Calculated properties

formula & symmetry & system & theory & remark & result \\
\hline
Nb$_{4}$Mo$_{8}$IrRh$_{3}$ & Cm & under biaxial strain of +1.5% in the (001) plane & DFT (PBEsol) & - & volume per atom 15.8 Å³/atom \\
Sc$_{2}$TiPtN & P4/mmm & - & r2SCAN meta-GGA & - & interband ε$_{2}$ at 3 eV 13; interband ε$_{2}$ at 5 eV 7.8 \\
(10$\bar{1}$10)-oriented ordered Hf$_{0.4}$Ti$_{0.6}$N surface & R$\bar{3}$m & slab: large & r2SCAN meta-GGA & - & F adsorption energy (r2SCAN) -2.743 eV \\
K$_{4}$Er$_{3}$ScO$_{8}$ & R$\bar{3}$m & Zr incorporated on the Sc sublattice & r2SCAN with HSE06 band edges & further charges may be stable; 4f levels left out & ε(+1/0) − E$_{v}$ 4.63 eV; E$_{c}$ − ε(+1/0) 0.86 eV \\
ErSeI & Pmmn & - & r2SCAN and r2SCAN+rVV10 & - & ε(0) 10.1 \\
Sc$_{3}$Ni$_{2}$IrSn$_{3}$ & P$\bar{6}$2m & - & r2SCAN meta-GGA & - & incompressibility 121 GPa \\
Ni$_{3}$Ag & Pm$\bar{3}$m & - & DFT (PBEsol) & - & largest local magnetic moment (spin contribution) 0.508 μ_B; Poisson's ratio (Hill) 0.316; longitudinal acoustic velocity (polycrystalline average) 5.459 km/s; transverse sound velocity v$_{t}$ of the polycrystalline aggregate 2.831 km/s; Debye temperature Θ$_{D}$ from the average sound velocity 412.9 K \\
SnF$_{4}$ & C2/c & P = 2 GPa & PET-OMat-S+D3(BJ) (machine-learned potential) & without LO-TO splitting & highest Γ-point phonon frequency 513 cm⁻¹ \\
EuCrH5 & Pnma & - & r2SCAN meta-GGA & - & E$_{form}$ -0.39 eV/atom \\
TaPd2 & Immm & +1.2% biaxial strain in the (001) plane & DFT (PBEsol) & - & min. optical phonon freq. at Γ (imag. as negative) 115.0 cm⁻¹ \\
MgZn$_{2}$S$_{3}$ & P3m1 & - & r2SCAN-L & - & volume per atom 20.6 Å³/atom \\
Ni(001) coating on SrSnO$_{3}$(001) & - & - & r2SCAN+rVV10 & this method failed a lab check: a work of adhesion's change between two substrates & ideal work of separation (W$_{sep}$) 2.24 J m-2; metal–substrate work of adhesion W$_{a}$ (not exceeding 2σ_metal) 2.24 J m-2; Young contact angle θ$_{Y}$ 103 deg \\